Computed values

PET-MAD-S 1.6 (machine-learned potential) predicts that Ba8Ge2AsP (No. 139) has a volume of 40.9 Å³/atom.

r2SCAN meta-GGA gives Ta2VC2 (No. 12) a bulk modulus of 258 GPa.

optB86b-vdW predicts that CaPtSi3 (No. 65) (remark: doubtful: it includes the strain energy of another functional's geometry) has a formation energy of -0.60 eV/atom.

r2SCAN meta-GGA predicts that a neutral vacancy on the Hf sublattice in Cu2HfIn (No. 225) (Hf-rich growth conditions) has a formation energy of 1.21 eV.

r2SCAN meta-GGA predicts that NaCl-type PaAs has a density of 10.53 g/cm³, a cohesive energy of 5.77 eV/atom and a states at Fermi level of 0.81 per eV per atom.

r²SCAN with spin–orbit coupling predicts that positive charge carriers (holes) in TlC3H2S (No. 2) has a highest power factor over relaxation time (300 K) of 14 ×10¹⁰ W/(m K² s), a highest power factor over relaxation time (600 K) of 23 ×10¹⁰ W/(m K² s) and a highest power factor over relaxation time (900 K) of 26 ×10¹⁰ W/(m K² s).

r2SCAN meta-GGA gives TiW (P21/m) a plasma frequency of 4.02 eV, a rms Fermi velocity of 2.69 ×10⁵ m/s, a resistivity times mean free path of 9.21 ×10⁻¹⁶ Ω m², a lowest plasma frequency of 3.48 eV, a highest plasma frequency of 4.87 eV and a resistivity times mean free path along best axis of 6.40 ×10⁻¹⁶ Ω m².

r2SCAN meta-GGA gives Y2UPuP4 (No. 10) a states at Fermi level with spin-orbit coupling of 0.54 per eV per atom.

r²SCAN+U+rVV10 gives NiI2F2 (No. 65) a mean Bader charge (Ni) of 1.12 e, a mean Bader charge (I) of 0.15 e and a mean Bader charge (F) of -0.71 e.

r2SCAN meta-GGA predicts that Cs2NaGdF6 (No. 225) has an electron density of states mass of 33 m_e, an effective density of conduction states at 300 K of 4.9e+21 per cm³, a distance to the next conduction band of its spin of 0.14 eV, a distance to the conduction bottom of the other spin of 0.86 eV, a hole mass of 22 m_e and a hole density of states mass of 21 m_e.

SevenNet-l3i5 (machine-learned potential) predicts that Ag2BaSrSb2 (No. 115) has a lowest optical phonon at the zone centre (negative if imaginary) of -34.95 cm⁻¹.

HSE06 with spin–orbit coupling predicts that conduction electrons in Na3MoO3N (No. 31) has a Seebeck coefficient at 300 K (doping 1e+18 per cm³) of -528 μV/K, a Seebeck coefficient at 300 K (doping 1e+19 per cm³) of -332 μV/K, a Seebeck coefficient at 300 K (doping 1e+20 per cm³) of -157 μV/K and a Seebeck coefficient at 300 K (doping 1e+21 per cm³) of -87 μV/K.

r2SCAN meta-GGA gives a LaTe/GaSb(001) stack an interface energy of -0.06 J/m².

r²SCAN+rVV10 gives Rb2Hg2UBr6 (C2/m) a mean Bader basin volume (Rb) of 30.4 Å³, a mean Bader basin volume (Hg) of 42.5 Å³, a mean Bader basin volume (U) of 20.1 Å³ and a mean Bader basin volume (Br) of 40.4 Å³.

DD-r²SCANH with spin-orbit coupling predicts that CdAsP (Pna21) has an excess of the least direct gap over the band gap by DD-r2SCANH of 0.12 eV.

optB88-vdW+U+SOC predicts that Gd2AgZn (No. 123) (biaxial ε_∥ = -1%, (001) plane) has a density of states within about 0.2 eV of the Fermi level of 0.734 states/eV per atom, a largest spin moment on one atom of 6.983 μB and a largest orbital moment on one atom, in size of 0.006 μB.

r2SCAN meta-GGA predicts that CuPtPS2 (No. 36) has a vibrational free energy (50 K) of 46 meV/atom, a vibrational free energy (100 K) of 44 meV/atom, a vibrational free energy (200 K) of 31 meV/atom, a vibrational free energy (298 K) of 9 meV/atom, a vibrational free energy (600 K) of -98 meV/atom and a vibrational free energy (1000 K) of -299 meV/atom.

DFT (PBEsol) predicts that Cd3Hg2S3Te2 (No. 119) (uniaxially strained by +2.4% along [001]) has a computed band gap of 0.00 eV.

r2SCAN meta-GGA predicts that Tl4CdU3O12 (No. 229) has a mean Bader basin volume (Tl) of 25.2 Å³, a mean Bader basin volume (Cd) of 14.9 Å³, a mean Bader basin volume (U) of 14.0 Å³ and a mean Bader basin volume (O) of 13.7 Å³.

r²SCAN with spin–orbit coupling predicts that MnCr3Te8 (No. 166) has a magnetic anisotropy constant of -1.57 MJ/m³, a magnetic anisotropy energy of -0.78 meV per magnetic atom and a spin magnetisation of 0.39 T.

r2SCAN meta-GGA gives Sr(N3)F (No. 11) an energy above hull of 77 meV/atom, a cohesive energy of 4.81 eV/atom and a density of 3.42 g/cm³.

r2SCAN meta-GGA gives InAlP2 (No. 122) a highest phonon frequency of 471 cm-1, a highest longitudinal phonon frequency at gamma of 471 cm-1, a mean phonon frequency of 257 cm-1, a Debye temperature of the mean phonon frequency of 493 K, a widest phonon gap of 33 cm-1 and a zero point energy of 47.8 meV/atom.

PBE0 gives Ba2HfO4 (I4/mmm) a magnetic moment of 0.00 μB/atom.

r²SCAN+SOC gives Au replacing Ga in chalcopyrite copper gallium telluride (sublattice concentration 1/8) (remark: doubtful: it includes the strain energy of another functional's geometry) a substitution energy of 1.10 eV.

r²SCAN+rVV10 predicts that Sr3Ge2As4 (No. 14) has a hole mass (along b) of 0.60 m_e, a hole mass (at 17° from the normal to the bc plane) of 0.62 m_e and a hole mass (at 17° from c) of 1.3 m_e.

r2SCAN meta-GGA predicts that Sr3YB24 (No. 47) has a formation energy of -0.52 eV/atom.

r²SCAN+rVV10 predicts that InZrSe2 (No. 164) has a mean Bader basin volume (In) of 28.3 Å³, a mean Bader basin volume (Zr) of 13.8 Å³ and a mean Bader basin volume (Se) of 28.9 Å³.

an independent-particle absorption spectrum (r²SCAN, shifted to HSE06's gap) gives Zn2Ti3O8 (No. 186) (gap: HSE06, wavelength: 450, thickness: 500) a computed height of the onset of absorption above the band gap of 0.08 eV, a refractive index at 450 nm of 2.33 and a birefringence at 450 nm of 0.237.

DFT-LDA gives C7H3ClN2O2 (No. 2) (uniaxially strained by +1.6% along [010]) a computed band gap of 2.52 eV.

r²SCAN+rVV10 gives Ba3Mn2S6 (No. 139) a nearest neighbours (Mn–S) of 2.31 Å and a nearest neighbours (Ba–S) of 3.14 Å.

r²SCAN+rVV10 gives Rb3NaCe3S8 (No. 166) a field gradient Vzz (Rb) of -5.04 ×10²¹ V/m², a field gradient's asymmetry (Rb) of 0.75, a quadrupole coupling size (Rb) of 16.3 MHz, a highest NQR line (Rb) of 8.87 MHz, a field gradient Vzz (Na) of 0.45 ×10²¹ V/m² and a field gradient's asymmetry (Na) of 0.00.

r²SCAN+rVV10 gives PtO2 on CdPSe3 a binding energy of 15.4 meV/Å², a spacing of 3.03 Å and an interface dipole of 0.189 eV.